First-principles data

Formula & Symmetry & Functional & Mean lattice thermal conductivity at 300 K [W/(m K)] & Mean lattice thermal conductivity at 300 K with a single isotope of each element [W/(m K)] & experiment \\
\hline
zinc-blende CdS & F-43m & DFT (PBEsol) & 16.01 & 16.88 & CdS (P63mc): thermal conductivity 0.2 W/(cm K) (300 K) \\